First-principles data

r²SCAN with HSE06 band edges predicts that an O self-interstitial in rhombohedral K₂Cd(SeO₃)₂ [R-3m] (at the chemical potential limit most favorable to the defect) (remark: further charges may be stable) has a formation energy (charge +1, Fermi level at VBM) of 2.05 eV, a formation energy (charge 0, Fermi level at VBM) of 2.83 eV, a formation energy (charge -1, Fermi level at VBM) of 4.60 eV and a formation energy (charge -2, Fermi level at VBM) of 8.51 eV.
r²SCAN with HSE06 band edges gives Tm incorporated on the Li sublattice in rhombohedral Li₂TaNbO₆ [R3] (3a site at x = 0, y = 0, z = 0, growth conditions giving the lowest defect formation energy) (remark: further charges may be stable) a formation energy (charge +2, Fermi level at VBM) of -6.42 eV and a formation energy (charge +1, Fermi level at VBM) of -2.13 eV.
r²SCAN with HSE06 band edges gives Ni incorporated on the Y sublattice in monoclinic LaY₇O₁₂ [C2/c] (Wyckoff site 8f, x = 0.22, y = 0.25, z = 0.72, optimal growth conditions for forming this defect) (remark: further charges may be stable) a formation energy (charge 0, Fermi level at VBM) of 2.64 eV, a formation energy (charge -1, Fermi level at VBM) of 4.54 eV and a formation energy (charge -2, Fermi level at VBM) of 8.61 eV.
r²SCAN+rVV10 with HSE06 band edges gives a vacant Cd site in orthorhombic Cu₂CdSnTe₂S₂ [Fmm2] (at the chemical potential limit most favorable to the defect) a formation energy (charge 0, Fermi level at VBM) of 1.31 eV, a formation energy (charge -1, Fermi level at VBM) of 1.34 eV and a formation energy (charge -2, Fermi level at VBM) of 1.46 eV.
r²SCAN with HSE06 band edges gives Co incorporated on the Mo sublattice in monoclinic double perovskite Sr₂CaMoO₆ (at the chemical potential limit most favorable to the defect) a formation energy (charge 0, Fermi level at VBM) of 2.51 eV, a formation energy (charge -1, Fermi level at VBM) of 3.83 eV, a formation energy (charge -2, Fermi level at VBM) of 6.01 eV and a formation energy (charge -3, Fermi level at VBM) of 9.22 eV.
r²SCAN with HSE06 band edges gives N on O's site in Li3SbO4 [P2/c] (site 4g at 0.28 0.4 0.51, in the growth that favours it most) a formation energy (charge +1, Fermi level at VBM) of 2.08 eV, a formation energy (charge 0, Fermi level at VBM) of 3.19 eV and a formation energy (charge -1, Fermi level at VBM) of 5.49 eV.
r²SCAN with HSE06 band edges gives a vacant Sb site in monoclinic La₃SbO₃ [C2/m] (at the chemical potential limit most favorable to the defect) a formation energy (charge +3, Fermi level at VBM) of -0.18 eV, a formation energy (charge +2, Fermi level at VBM) of -0.32 eV and a formation energy (charge +1, Fermi level at VBM) of 0.11 eV.
r²SCAN with HSE06 band edges predicts that Zr incorporated on the Y sublattice in triclinic YAg₂GaS₄ [P1] (1a site at x = 0.38, y = 0.59, z = 0.97, growth conditions giving the lowest defect formation energy) has a formation energy (charge +1, Fermi level at VBM) of -0.57 eV.
r²SCAN with HSE06 band edges gives an As-on-Ga antisite in cubic Ga₇AlAs₈ [F-43m] (4a site at x = 0, y = 0, z = 0, growth conditions giving the lowest defect formation energy) (remark: further charges may be stable) a formation energy (charge +2, Fermi level at VBM) of 0.38 eV, a formation energy (charge +1, Fermi level at VBM) of 0.74 eV and a formation energy (charge 0, Fermi level at VBM) of 1.54 eV.
r²SCAN with HSE06 band edges gives Si on B's site in Cu2AlBSe4 [I-4] (in the growth that favours it most) a formation energy (charge +1, Fermi level at VBM) of 0.10 eV, a formation energy (charge 0, Fermi level at VBM) of 2.16 eV, a formation energy (charge -1, Fermi level at VBM) of 3.57 eV, a formation energy (charge -2, Fermi level at VBM) of 6.65 eV and a formation energy (charge -3, Fermi level at VBM) of 9.13 eV.
r²SCAN+rVV10 with HSE06 band edges predicts that N incorporated on the S sublattice in tetragonal Bi₂OS₂ [P4/nmm] (2c site (0.25, 0.25, 0.39), most favorable growth conditions for this defect) (remark: further charges may be stable) has a formation energy (charge -1, Fermi level at VBM) of 3.71 eV.
r²SCAN+rVV10 with HSE06 band edges predicts that a vacant O site in triclinic C₁₀H₆N₂O₄ [P-1] (2i site at (0.29, 0.43, 0.92), in equilibrium with the host's decomposition products) (remark: Its formation energy is below zero at every Fermi level, so either the crystal takes up this defect in bulk, or a competing phase that would limit it isn't listed) has a formation energy (charge +1, Fermi level at VBM) of -0.91 eV and a formation energy (charge 0, Fermi level at VBM) of -0.45 eV.
r²SCAN with HSE06 band edges gives a vacant Ti site in rhombohedral Ti₃W(PO₄)₆ [R3] (3a site at x = 0, y = 0, z = 0.22, growth conditions giving the lowest defect formation energy) (remark: further charges may be stable) a formation energy (charge +4, Fermi level at VBM) of 5.98 eV, a formation energy (charge +3, Fermi level at VBM) of 5.92 eV, a formation energy (charge +2, Fermi level at VBM) of 7.06 eV, a formation energy (charge +1, Fermi level at VBM) of 8.24 eV, a formation energy (charge 0, Fermi level at VBM) of 9.67 eV and a formation energy (charge -1, Fermi level at VBM) of 11.22 eV.
r²SCAN+rVV10 with HSE06 band edges gives Mn in an interstitial position in alpha-GeTe (at the chemical potential limit most favorable to the defect) (remark: further charges may be stable) a formation energy (charge +1, Fermi level at VBM) of 1.58 eV.
r²SCAN with HSE06 band edges gives As on Si's site in Bi2SiO5 [Cmc21] (in the growth that favours it most) a formation energy (charge +1, Fermi level at VBM) of -1.48 eV, a formation energy (charge 0, Fermi level at VBM) of 1.62 eV and a formation energy (charge -1, Fermi level at VBM) of 3.39 eV.
r²SCAN with HSE06 band edges predicts that Cl incorporated on the S sublattice in orthorhombic Ca₂SiS₄ [Pnma] (Wyckoff position 8d at (0.17, 0.54, 0.27), chemical potential limit that minimizes the defect formation energy) has a formation energy (charge +1, Fermi level at VBM) of -1.12 eV, a formation energy (charge 0, Fermi level at VBM) of 1.56 eV and a formation energy (charge -1, Fermi level at VBM) of 4.65 eV.
r²SCAN with HSE06 band edges gives a vacant Au site in tetragonal AgAuF₄ [I4/mcm] (at the chemical potential limit most favorable to the defect) (remark: further charges may be stable) a formation energy (charge +1, Fermi level at VBM) of 1.29 eV, a formation energy (charge 0, Fermi level at VBM) of 1.55 eV, a formation energy (charge -1, Fermi level at VBM) of 2.97 eV, a formation energy (charge -2, Fermi level at VBM) of 5.02 eV and a formation energy (charge -3, Fermi level at VBM) of 7.70 eV.
r²SCAN with HSE06 band edges gives Au incorporated on the Si sublattice in zinc-blende GeSi (at the chemical potential limit most favorable to the defect) (remark: further charges may be stable) a formation energy (charge 0, Fermi level at VBM) of 1.54 eV, a formation energy (charge -1, Fermi level at VBM) of 2.16 eV, a formation energy (charge -2, Fermi level at VBM) of 3.39 eV and a formation energy (charge -3, Fermi level at VBM) of 5.01 eV.
r²SCAN+rVV10 with HSE06 band edges gives a vacant Se site in monoclinic AgMg₂InSe₄ [Cm] (2a site at x = 0.41, y = 0, z = 0.78, growth conditions giving the lowest defect formation energy) (remark: further charges may be stable) a formation energy (charge +2, Fermi level at VBM) of 1.17 eV and a formation energy (charge 0, Fermi level at VBM) of 1.06 eV.
r²SCAN with HSE06 band edges gives N incorporated on the O sublattice in triclinic NdMoO₄Br [P-1] (Wyckoff position 2i (0.19, 0.43, 0.7), at the chemical potential limit that most favours the defect) (remark: further charges may be stable) a formation energy (charge +1, Fermi level at VBM) of 3.55 eV, a formation energy (charge 0, Fermi level at VBM) of 2.63 eV and a formation energy (charge -1, Fermi level at VBM) of 3.75 eV.
r²SCAN with HSE06 band edges gives Ti incorporated on the Al sublattice in wurtzite AlAs [P6₃mc] (at the chemical potential limit most favorable to the defect) a formation energy (charge +1, Fermi level at VBM) of 0.82 eV, a formation energy (charge 0, Fermi level at VBM) of 1.72 eV, a formation energy (charge -1, Fermi level at VBM) of 3.42 eV and a formation energy (charge -2, Fermi level at VBM) of 6.43 eV.
r²SCAN+rVV10 with HSE06 band edges predicts that a vacant C site in monoclinic C₁₁H₁₀O₃ [P2₁] (2a site (0.01, 0.0, 0.07), in equilibrium with the host's decomposition products) (remark: Its formation energy is below zero at every Fermi level, so either the crystal takes up this defect in bulk, or a competing phase that would limit it isn't listed) has a formation energy (charge +1, Fermi level at VBM) of -0.17 eV and a formation energy (charge 0, Fermi level at VBM) of -0.42 eV.
r²SCAN+rVV10 with HSE06 band edges gives P on S's site in AsS [Pbcn] (site 8d at 0.12 0.07 0.67, in the growth that favours it most) (remark: further charges may be stable) a formation energy (charge +1, Fermi level at VBM) of 1.14 eV and a formation energy (charge -1, Fermi level at VBM) of 1.36 eV.
r²SCAN+rVV10 with HSE06 band edges gives Li incorporated on the Cd sublattice in orthorhombic CsYCdSe₃ [Cmcm] (at the chemical potential limit most favorable to the defect) (remark: further charges may be stable) a formation energy (charge +1, Fermi level at VBM) of 1.11 eV, a formation energy (charge 0, Fermi level at VBM) of 0.67 eV and a formation energy (charge -1, Fermi level at VBM) of 1.20 eV.
r²SCAN+rVV10 with HSE06 band edges gives Hg on Cd's site in HgCd3S4 [P-43m] (in the growth that favours it most) a formation energy (charge +2, Fermi level at VBM) of 0.13 eV and a formation energy (charge 0, Fermi level at VBM) of 0.08 eV.
r²SCAN with HSE06 band edges predicts that a Zn self-interstitial in sphalerite (ZnS) (at the chemical potential limit most favorable to the defect) has a formation energy (charge +2, Fermi level at VBM) of -1.25 eV and a formation energy (charge 0, Fermi level at VBM) of 3.92 eV.
r²SCAN with HSE06 band edges gives a Cu self-interstitial in 2H-CuScO₂ (at the chemical potential limit most favorable to the defect) (remark: further charges may be stable) a formation energy (charge +1, Fermi level at VBM) of 0.46 eV and a formation energy (charge -1, Fermi level at VBM) of 5.70 eV.
r²SCAN with HSE06 band edges gives a Ga-on-Be antisite in monoclinic CuBeGaSe₃ [Cm] (at the chemical potential limit most favorable to the defect) (remark: further charges may be stable) a formation energy (charge +1, Fermi level at VBM) of -0.21 eV and a formation energy (charge -1, Fermi level at VBM) of 2.82 eV.
r²SCAN with HSE06 band edges gives Eu incorporated on the Bi sublattice in tetragonal DyBi₂O₄I [P4/mmm] (at the chemical potential limit most favorable to the defect) (remark: further charges may be stable) a formation energy (charge 0, Fermi level at VBM) of 0.38 eV, a formation energy (charge -1, Fermi level at VBM) of 2.00 eV and a formation energy (charge -2, Fermi level at VBM) of 5.02 eV.
r²SCAN with HSE06 band edges gives Li incorporated on the Zn sublattice in double perovskite La₂ZnPtO₆ (at the chemical potential limit most favorable to the defect) (remark: further charges may be stable) a formation energy (charge 0, Fermi level at VBM) of 0.51 eV and a formation energy (charge -1, Fermi level at VBM) of 0.94 eV.
r²SCAN with HSE06 band edges gives a vacant Al site in monoclinic Cu₂Al₂SeS₃ [C2] (at the chemical potential limit most favorable to the defect) (remark: further charges may be stable) a formation energy (charge +1, Fermi level at VBM) of 3.44 eV, a formation energy (charge -2, Fermi level at VBM) of 4.18 eV and a formation energy (charge -3, Fermi level at VBM) of 6.19 eV.
r²SCAN with HSE06 band edges gives Sr on Cs's site in CsLiCN2 [P2/c] (in the growth that favours it most) a formation energy (charge +1, Fermi level at VBM) of -1.31 eV, a formation energy (charge 0, Fermi level at VBM) of 1.84 eV and a formation energy (charge -1, Fermi level at VBM) of 5.46 eV.